Formula & Symmetry & Case & Method & DOS effective mass m*$_d$ of electrons with HSE06 band energies [m0] & Full-matrix-element hole mobility along the axis where it is largest [cm2/V·s] & μ$_h$ ⊥ c (tetragonal, trigonal or hexagonal) [cm2/V·s] & Hole mobility parallel to the c axis of a uniaxial crystal [cm2/V·s] & p-type weighted mobility μ$_p$(m$_d$*/m$_0$)^(3/2) [cm2/V·s] & τ$_m$ (holes) [fs] \\
\hline
S$_2$TlY & R$\bar{3}$m, #166 & carriers: both & PBEsol, with HSE06's band energies & 2.14 & 120 & 70 & 120 & 20 & 17 \\